First-principles data

crystal & symmetry & method & remark & result \\
\hline
hexagonal Lu-W-Sn compound LuW$_{6}$Sn$_{6}$ & P6/mmm & PET-OMat-S (machine-learned potential) & - & volume of the unit cell (13 atoms) 258.7 Å³ \\
B3AlP2As2 & R3m & GFN1-xTB (tight binding) & - & volume of the unit cell (hexagonal axes) 349.3 Å³; number of atoms in the cell 24 \\
tetragonal Nb$_{2}$CN & P4/mmm & DFT (PBEsol) & - & volume of the unit cell (Z = 1) 42.96 Å³; volume per atom 10.74 Å³ \\
orthorhombic copper rhodium tin selenide (CuRhSnSe$_{4}$) & Imma & DFT (r2SCAN) & - & volume of the unit cell (Z = 4) 608.7 Å³ \\
Cs2LiAuCl6 & I4/mmm & r2SCAN+rVV10 & - & volume of the unit cell 556.8 Å³; number of formula units Z 2 \\
rock-salt NaH & - & PBE+D3 & - & volume of the unit cell (Z = 4) 106.9 Å³ \\
orthorhombic Mn-Fe-Co-Ni compound Mn$_{2}$Fe$_{4}$CoNi$_{5}$ & Pmm2 & MEAM (force field) & - & volume of the unit cell 138.4 Å³; number of formula units Z 1; volume per atom 11.54 Å³ \\
PdCoO$_{2}$ delafossite & - & r2SCAN+SOC & - & volume of the unit cell (hexagonal axes, 12 atoms) 122.8 Å³ \\
rhombohedral calcium chromium chloride (CaCrCl$_{6}$) & R$\bar{3}$ & hybrid DFT (HSE06) & - & volume of the unit cell (hexagonal axes) 598.9 Å³; number of atoms in the cell 24 \\
CuNi4O5 & I4/m & r2SCAN+rVV10 & - & volume of the unit cell 180.2 Å³; number of formula units Z 2 \\
tetragonal calcium lead chloride (CaPb$_{2}$Cl$_{6}$) & I4/mmm & r2SCAN+rVV10 & - & volume of the unit cell 485.3 Å³; number of formula units Z 2 \\
orthorhombic strontium gold copper silicide (SrAuCuSi$_{2}$) & F222 & MACE-MPA-0 (machine-learned potential) & - & volume of the unit cell (20 atoms) 379.5 Å³ \\
orthorhombic Mn$_{2}$VCr$_{3}$W$_{2}$O$_{16}$ & Imm2 & DFT (r2SCAN) & not the ground state & volume of the unit cell 494.8 Å³; number of formula units Z 2; volume per atom 10.31 Å³ \\
Hg2AsCl2 & C2/m & r2SCAN+rVV10 & - & volume of the unit cell 1015 Å³; number of formula units Z 8 \\
cubic Li$_{4}$Cl$_{3}$Br & Pm$\bar{3}$m & PET-OMat-S (machine-learned potential) & - & volume of the unit cell 144.3 Å³; number of formula units Z 1 \\
AgSb & Fm-3m & SCAN+rVV10 & - & volume of the unit cell 183.4 Å³; number of atoms in the cell 8 \\
orthorhombic Ir-Cu-Al-Ga compound Ir$_{4}$CuAlGa$_{2}$ & Amm2 & DFT (r2SCAN) & - & volume of the unit cell 430.4 Å³; number of formula units Z 4 \\
monoclinic lithium uranium vanadium sulfide (Li$_{2}$UV$_{2}$S$_{6}$) & C2/m & DFT (r2SCAN) & - & volume of the unit cell 416.7 Å³; number of formula units Z 2; volume per atom 18.94 Å³ \\
monoclinic C$_{4}$HN$_{5}$ & P2$_{1}$/c & rVV10 & - & volume of the unit cell (Z = 4) 489.4 Å³ \\
hexagonal scandium aluminum boride (Sc$_{2}$AlB$_{6}$) & P6/mmm & DFT (r2SCAN) & - & volume of the unit cell 85.05 Å³; number of atoms in the cell 9; volume per atom 9.450 Å³ \\
rhombohedral cesium beryllium bromide (CsBeBr$_{3}$) & R3m & DFT (r2SCAN) & - & volume of the unit cell (hexagonal axes) 531.0 Å³; number of atoms in the cell 15 \\
rhombohedral (HF)$_{3}$(NF$_{3}$) & R3 & rev-vdW-DF2 & - & volume of the unit cell (hexagonal axes, 30 atoms) 369.0 Å³ \\
trigonal Ta$_{2}$Nb$_{2}$CN & P3m1 & hybrid DFT (HSE06) & - & volume of the unit cell (6 atoms) 81.46 Å³ \\
orthorhombic Ga$_{3}$AlP$_{2}$As$_{2}$ & Pmm2 & DFT (r2SCAN) & - & volume of the unit cell 172.2 Å³; number of atoms in the cell 8 \\